DFT results

| compound | symmetry | method | result |
|---|---|---|---|
| La4Rh2Ag5 | No. 10 | r2SCAN | mean La Bader volume 22.9 Å³; mean Rh Bader volume 22.9 Å³; mean Ag Bader volume 26.5 Å³ |
| Cs2PbI4 | No. 12 | r2SCAN+rVV10 | mean Cs Bader volume 40.5 Å³; mean Pb Bader volume 27.0 Å³; mean I Bader volume 53.9 Å³ |
| Cs3Ru2Cl9 | No. 194 | r2SCAN+rVV10 | mean Cs Bader volume 34.8 Å³; mean Ru Bader volume 12.9 Å³; mean Cl Bader volume 28.3 Å³ |
| Mn3In2Cl8 | No. 12 | r2SCAN+U+rVV10 | mean Mn Bader volume 11.3 Å³; mean In Bader volume 32.8 Å³; mean Cl Bader volume 30.4 Å³ |